DFT results

antifluorite Li₂Te [Fm3̄m] by r2SCAN+rVV10 → total magnetic moment per atom 0.00 Bohr magnetons per atom
InAl3(BO3)4 [R32] by r²SCAN → total magnetic moment per atom 0.00 Bohr magnetons per atom
Tb₄Ni₅Ga₃ [Pm] by GGA-PBE (remark: 4f moments left out) → total magnetic moment per atom 0.00 Bohr magnetons per atom
WH₂ [Fm3̄m] by r²SCAN → total magnetic moment per atom 0.00 Bohr magnetons per atom
AgCr2Se3Cl [Ima2] by r²SCAN → total magnetic moment per atom 0.86 Bohr magnetons per atom
LiMgH₃ [R3] by r²SCAN → total magnetic moment per atom 0.00 Bohr magnetons per atom
KMn4AsTe3 [Cmcm] by r2SCAN+rVV10 → total magnetic moment per atom 0.00 Bohr magnetons per atom
CsTl₂LaF₆ [P3̄m1] by HSE → total magnetic moment per atom 0.00 Bohr magnetons per atom
ZnBeTe2 [P-4m2] by r2SCAN+rVV10 → total magnetic moment per atom 0.00 Bohr magnetons per atom
RbBaBr₃ [Pnma] by r2SCAN+rVV10 → total magnetic moment per atom 0.00 Bohr magnetons per atom
BaCa(CO₃)₂ [R3m] by r2SCAN+rVV10 → total magnetic moment per atom 0.00 Bohr magnetons per atom
CaLaI₅ [P2/m] by r2SCAN+rVV10 → total magnetic moment per atom 0.00 Bohr magnetons per atom